Simulation summary

Calculations on HfNbC2 [Pmmn] with SevenNet-l3i5 (machine-learned potential) yield a unit cell volume (8 atoms) of 95.63 Å³.
Calculations on Ca₃OZn [R3̄c] with r²SCAN+rVV10 yield a unit cell volume (hexagonal axes) of 656.1 Å³ and a number of formula units Z of 6.
With PET-OMat-S (machine-learned potential), we obtain for Re4S4Te3Se [R3m] a unit cell volume (hexagonal axes, 36 atoms) of 760.8 Å³ and a volume per atom of 21.13 Å³.
Calculations on MoNb₂P₆Ta₂W [Amm2] with PBE yield a unit cell volume of 373.2 Å³ and a number of formula units Z of 2.
With SevenNet-l3i5 (machine-learned potential), we obtain for Pb2SeTe [R-3m] a unit cell volume (hexagonal axes) of 784.2 Å³ and a number of atoms in the cell of 24.
With SCAN0, we obtain for Al₂HgTe₄ [P4̄2m] a unit cell volume of 223.3 Å³, a number of formula units Z of 1 and a volume per atom of 31.90 Å³.
With r2SCAN, we obtain for Cd₂CsLi₂RbTe₄ [C222] a unit cell volume of 672.8 Å³, a number of formula units Z of 2 and a volume per atom of 33.64 Å³.
With PBEsol, we obtain for AgAsCa [P6̄2m] a unit cell volume of 185.3 Å³, a number of atoms in the cell of 9 and a volume per atom of 20.59 Å³.
With r2SCAN, we obtain for Br₃CdNdO [P3̄m1] a unit cell volume of 654.0 Å³ and a number of formula units Z of 4.
With r²SCAN+rVV10, we obtain for GeSSi [C2/c] a unit cell volume of 536.4 Å³ and a number of atoms in the cell of 24.
Calculations on S₄Sc₄Se [C2/m] with r2SCAN yield a unit cell volume of 365.6 Å³ and a number of formula units Z of 2.
Calculations on C₄CoSc₃ [Immm] with r2SCAN yield a unit cell volume of 176.8 Å³ and a number of atoms in the cell of 16.
Calculations on LaYMo2N6 [C2/c] with r2SCAN yield a unit cell volume (40 atoms) of 610.0 Å³.
With r²SCANh, we obtain for Be₈GaTe₁₂Zn₃ [P1] a unit cell volume (Z = 2) of 1180 Å³.
Calculations on rhodochrosite (manganese carbonate) with PBE (remark: not the ground state) yield a unit cell volume (hexagonal axes) of 317.6 Å³ and a number of formula units Z of 6.
With r2SCAN, we obtain for AgPd3O6 [Cmmm] a unit cell volume of 228.6 Å³ and a number of formula units Z of 2.